First-principles data

Formula & Symmetry & Method & Calculated direct gap Eg^dir [eV] & Density [g cm⁻³] \\
\hline
Th3PaO8 & R-3m & HSE06 & 2.13 & 10.19 \\